According to DFT-r2SCAN, IrNiTi₂ (Fmmm) has a theoretical band gap of 0.00 eV.
According to HISS, AsGa₃P₃Sb (R3m) has a theoretical band gap of 0.00 eV.
According to DFT-HSE06, CuGeS₇Y₃ (P6₃) has a theoretical band gap of 2.86 eV. In the lab, it shows a band gap of 2.12 eV (hexagonal, approximate value).
According to PBEsol+DMFT, MnRh₄Ti₅ (P4/mmm) has a theoretical band gap of 0.00 eV.
At the DFT-HSE06 level, Cr₃GaSe₅ (C2/m) shows a theoretical band gap of 0.73 eV.
At the r²SCAN+rVV10 level, Mg2Cr2S5 (C2/m) shows a theoretical band gap of 1.29 eV.
At the DFT-HSE06 level, Sc₂Te₃ (R-3) shows a theoretical band gap of 0.99 eV.
At the HISS level, Mo₂W (P-1) shows a theoretical band gap of 0.00 eV.
According to DFT-r2SCAN, VZnGa2 (I-4m2) has a theoretical band gap of 0.00 eV.
According to DFT-r2SCAN, Ta2O5 (Cm) has a theoretical band gap of 3.60 eV. In the lab, Ta2O5 (phase not stated) shows a band gap of 4.0 eV (n-type).
At the HSE06+D3 level, Mg₂Pb (Fm-3m) shows a theoretical band gap of 0.26 eV.
According to PBEsol+U, Co₂Ge₂Sr (I4/mmm) has a theoretical band gap of 0.00 eV.
At the PBEsol+DMFT level, a thin (10-10)-oriented layer of AlCo₃Sc₂ (ca. 9 Å thick, in the ordered crystal's own setting, outermost Co sites occupied by Ni) shows a theoretical band gap of 0.00 eV.
According to DFT-HSE06, Se₅Tl₂ (C2/m) has a theoretical band gap of 0.75 eV.
According to r²SCAN+rVV10, K3Na3GeI8 (R-3m) has a theoretical band gap of 3.17 eV.
At the DFT-r2SCAN level, Al₃As₂Sb(010) surface (Pmn2₁) (12.4 Å thick) shows a theoretical band gap of 1.04 eV.
According to rVV10, Nb₂VZn (P4/mmm) has a theoretical band gap of 0.00 eV.
At the DFT-HSE06 level, N₃Y₄Zn (P6₃/mmc) shows a theoretical band gap of 0.00 eV.
According to DFT-HSE06, GeSi4C5 (Cm) has a theoretical band gap of 0.00 eV.
At the QSGW level, O₆SnSrTe (P312) shows a theoretical band gap of 6.41 eV.
According to PBEsol+DMFT, ordered Hf₀.₅Ti₀.₅TaO₄ (P2/m) (external pressure of 7.5 GPa) has a theoretical band gap of 0.00 eV.
At the DFT-PBEsol level, ilmenite-type CoO₃V (R-3) shows a theoretical band gap of 0.00 eV.
According to DFT-HSE06, WCrPd6 (Pmm2) (on the lattice of WCrNi6) has a theoretical band gap of 0.00 eV.
According to r²SCAN+SOC, GaPd₈Te₂ (P-1) has a theoretical band gap of 0.00 eV.
At the DSH level, Cs₃NbO₂S₂ (Imm2) shows a theoretical band gap of 5.51 eV.
According to DFT-r2SCAN, NiY₂Zn (Amm2) has a theoretical band gap of 0.00 eV.
At the DFT-HSE06 level, Cl₆SrTc (R-3) shows a theoretical band gap of 3.08 eV.
At the r²SCAN+rVV10 level, AlGaIn₂SiTe₄ (P-3m1) shows a theoretical band gap of 0.73 eV.
According to DFT-HSE06, MgCd5As4 (Pmmn) has a theoretical band gap of 0.34 eV.
According to DFT-HSE06, KTl2NdBr6 (R3) (remark: 4f levels left out) has a theoretical band gap of 4.72 eV.
At the DFT-HSE06 level, N₂S₂SeY₄ (C2/m) shows a theoretical band gap of 2.27 eV.
At the DFT-HSE06 level, HgISb (C2/m) shows a theoretical band gap of 1.31 eV.